Hf5SnSb2 in I4/mcm / r²SCAN / density of states at the Fermi level: 0.58 per eV per atom
VWAl in I4mm / GGA-PBEsol / density of states N(E) averaged over approximately EF ± 0.2 eV: 0.616 states/eV per atom / average vF: 3.088 10⁵ m/s / G_VRH: 95.60 GPa / E_Hill: 246.2 GPa / c11: 295.8 GPa / c12: 176.0 GPa
NaF5 in I41/amd, at p = 5 GPa / r²SCAN / change in cell volume: -10.76 %
Y4Ru3 in I-43m / r²SCAN / Drude plasma energy ħΩ_p: 4.52 eV / RMS Fermi velocity: 6.03 ×10⁵ m/s / interconnect figure of merit ρλ: 15.2 ×10⁻¹⁶ Ω m²
Sr5YSe6 in C2/m / r2SCAN+rVV10 / ⟨V_Bader⟩(Sr): 19.3 Å³ / ⟨V_Bader⟩(Y): 16.5 Å³ / ⟨V_Bader⟩(Se): 38.9 Å³
Ag2Br2Cl in C2/m / r2SCAN+rVV10 (remark: metallic, and in good metals electrons carry most of the heat) / B/G: 2.82 / longitudinal sound velocity: 2.86 km/s / transverse sound velocity: 1.40 km/s / vm: 1.57 km/s / Debye temp.: 160 K / minimum lattice thermal conductivity: 0.37 W m⁻¹ K⁻¹
VMo2AlC2 in P63/mmc, on the lattice of TiMo2AlC2 / LDA / density of states N(E) averaged over approximately EF ± 0.4 eV: 0.664 states/eV per atom
PZT 50/50 (Pb2ZrTiO6) in I4mm / r²SCAN / density: 7.94 g/cm³
ScSbO4 in I41md / r²SCAN / energy spacing of the two uppermost valence bands: 0.35 eV
CaTi(SO4)3 in R3c / r²SCAN / Froehlich coupling parameter of the electron polaron: 9.30 / hole Fröhlich coupling constant: 10.2 / mean LO phonon frequency ωLO: 79 meV
non-crystalline Si0.42Mg0.32Ta0.26O1.81 / a learned potential / density: 4.132 g/cm³ / atomic number density: 73.198 atoms/nm³ / mean cationic coordination number: 4.686
LaPd6In in P4/mmm / r²SCAN / real part of the dielectric function at 633 nm: 4.3 / imaginary relative permittivity (2nk) at 633 nm: 26